Computed values

InSc2AlO6 in R3 / MACE-MPA-0 (machine-learned potential) / unit-cell volume (hexagonal axes, 30 atoms): 340.8 Å³
SnGeSi5C in I-4, No. 82 / LAK / cell volume (Z = 2): 306.8 Å³